Task: estimate the r2SCAN meta-GGA result for Hf$_2$Al$_3$Si$_2$ (C2/m).
Answer: cell volume (14 atoms) 228.3 Å³

Task: estimate the r²SCAN+rVV10 result for Na$_2$BaS$_2$ (P$\bar{3}$m1).
Answer: cell volume 133.3 Å³ and number of atoms in the cell 5

Task: estimate the r²SCAN+U result for MnFe$_2$O$_5$ (Cmcm).
Answer: cell volume V 353.3 Å³ and number of formula units Z 4

Task: estimate the BEEF-vdW result for Ga$_4$AlP$_4$As (Imm2).
Answer: volume of the unit cell 430.8 Å³ and number of formula units Z 2

Q: What does PET-MAD-S 1.6 (machine-learned potential) give for SnMgSeTe (P3m1)?
A: The conventional cell volume (4 atoms) is 135.2 Å³.

Task: estimate the r2SCAN meta-GGA result for BaCaMg$_4$P$_4$ (P$\bar{3}$m1).
Answer: cell volume V 232.9 Å³, number of formula units Z 1 and volume per atom 23.29 Å³

Task: estimate the PET-OMat-S (machine-learned potential) result for ZrNbCN (P3m1).
Answer: unit cell volume (Z = 1) 47.22 Å³

Q: What does DFT (PBEsol) give for Y$_3$Zn$_2$Al (C2/m)?
A: The volume of the conventional unit cell (12 atoms) is 266.4 Å³.

Task: estimate the r2SCAN meta-GGA result for Mo$_3$PtN (Pm$\bar{3}$m).
Answer: cell volume V (Z = 1) 67.90 Å³

Q: What does HSE06 hybrid DFT give for Ca$_2$Tc$_3$O$_8$ (C2/m)?
A: The unit cell volume is 336.4 Å³, the number of atoms in the cell is 26 and the volume per atom is 12.94 Å³.

Q: What does r2SCAN meta-GGA give for CaMnN$_3$ (Cmcm)?
A: The unit cell volume (20 atoms) is 252.2 Å³ and the volume per atom is 12.61 Å³.

Q: What does r²SCAN+rVV10 give for Sn$_2$Cl$_3$F (C2/m)?
A: The conventional cell volume is 628.8 Å³ and the number of formula units Z is 4.

Q: What does r²SCAN+D4 give for CdZnTe2 (P3m1)?
A: The cell volume is 126.0 Å³ and the number of atoms in the cell is 4.

Task: estimate the r²SCAN+rVV10 result for CdCl2-type CoCl2 (R-3m).
Answer: conventional cell volume (hexagonal axes) 184.6 Å³, number of formula units Z 3 and volume per atom 20.52 Å³

Task: estimate the r²SCAN+rVV10 result for GeAs4STe6 (P-3m1).
Answer: conventional cell volume (12 atoms) 321.2 Å³ and volume per atom 26.77 Å³

Q: What does r²SCAN+rVV10 give for NbS$_3$ (P2$_1$/m)?
A: The unit cell volume (Z = 2) is 145.4 Å³ and the volume per atom is 18.17 Å³.